compound; space group; method; result
YFeIr; Imma; r²SCAN; "sizes of spin moments (with spin-orbit coupling, Y) 0.20 μB; sizes of spin moments (with spin-orbit coupling, Fe) 2.91 μB; sizes of spin moments (with spin-orbit coupling, Ir) 0.32 μB; net spin moment (with spin-orbit coupling) 2.68 μB per formula unit"
Ni5Rh5Pt2; C2/m; r²SCAN; "sizes of spin moments (with spin-orbit coupling, Ni) 0.97 μB; sizes of spin moments (with spin-orbit coupling, Rh) 0.89 μB; sizes of spin moments (with spin-orbit coupling, Pt) 0.39 μB; net spin moment (with spin-orbit coupling) 9.59 μB per formula unit"
HfVGaN; #164; r²SCAN; sizes of spin moments (with spin-orbit coupling, V) 0.95 μB
OsBr4; #61; r2SCAN+rVV10; sizes of spin moments (with spin-orbit coupling, Os) 0.96 μB
SrEu(CN2)I2; #8; r²SCAN; "sizes of spin moments (with spin-orbit coupling, Eu) 6.76 μB; net spin moment (with spin-orbit coupling) 6.98 μB per formula unit"
UAs; #166; r²SCAN; "sizes of spin moments (with spin-orbit coupling, U) 2.29 μB; net spin moment (with spin-orbit coupling) 2.65 μB per formula unit"
TlAgPuBr6; P-31c; r2SCAN+rVV10; "sizes of spin moments (with spin-orbit coupling, Pu) 3.85 μB; net spin moment (with spin-orbit coupling) 3.86 μB per formula unit"
HgIn2UI6; #1; r2SCAN+U; sizes of spin moments (with spin-orbit coupling, U) 1.96 μB
PbMgCo2F8; #10; r2SCAN+U; sizes of spin moments (with spin-orbit coupling, Co) 2.63 μB
Ag2Cr3TaS8; #6; r²SCAN; sizes of spin moments (with spin-orbit coupling, Cr) 2.63 μB
CoIr2; #164; r²SCAN; "sizes of spin moments (with spin-orbit coupling, Co) 1.99 μB; sizes of spin moments (with spin-orbit coupling, Ir) 0.24 μB"
CaInPuCl6; #163; r2SCAN+U; "sizes of spin moments (with spin-orbit coupling, Pu) 4.56 μB; net spin moment (with spin-orbit coupling) 4.86 μB per formula unit"
Hf2FeB2; #127; r²SCAN; sizes of spin moments (with spin-orbit coupling, Fe) 1.00 μB
Sr2CuPtO6; #148; r²SCAN; "sizes of spin moments (with spin-orbit coupling, Cu) 0.84 μB; sizes of spin moments (with spin-orbit coupling, Pt) 0.34 μB; sizes of spin moments (with spin-orbit coupling, O) 0.20 μB; net spin moment (with spin-orbit coupling) 2.57 μB per formula unit"
Sr2BiNiO6; #87; r2SCAN+U; "sizes of spin moments (with spin-orbit coupling, Ni) 1.07 μB; net spin moment (with spin-orbit coupling) 1.00 μB per formula unit"
K2NaHgF6; P21/c; r²SCAN; "sizes of spin moments (with spin-orbit coupling, Hg) 0.33 μB; net spin moment (with spin-orbit coupling) 0.97 μB per formula unit"
FeThBr6; #15; r2SCAN+U+rVV10; sizes of spin moments (with spin-orbit coupling, Fe) 3.65 μB
BaMnWO6; #149; r2SCAN+U; "sizes of spin moments (with spin-orbit coupling, Mn) 2.64 μB; net spin moment (with spin-orbit coupling) 3.00 μB per formula unit"
NaLi3U2Se6; C2/m; r²SCAN; "sizes of spin moments (with spin-orbit coupling, U) 1.82 μB; net spin moment (with spin-orbit coupling) 3.76 μB per formula unit"
MnPtTe4; #12; r2SCAN+rVV10; sizes of spin moments (with spin-orbit coupling, Mn) 3.77 μB
Na2PbNp3S8; #160; r2SCAN+rVV10; sizes of spin moments (with spin-orbit coupling, Np) 2.76 μB
MnSn3Br6Cl2; #12; r2SCAN+U+rVV10; sizes of spin moments (with spin-orbit coupling, Mn) 4.56 μB
Eu2Co(SO4)2(TeO3)2; #2; r2SCAN+U; "sizes of spin moments (with spin-orbit coupling, Eu) 6.05 μB; sizes of spin moments (with spin-orbit coupling, Co) 2.44 μB; net spin moment (with spin-orbit coupling) 14.95 μB per formula unit"
AuNpI6; #12; r2SCAN+rVV10; "sizes of spin moments (with spin-orbit coupling, Au) 0.25 μB; sizes of spin moments (with spin-orbit coupling, Np) 2.98 μB; net spin moment (with spin-orbit coupling) 2.03 μB per formula unit"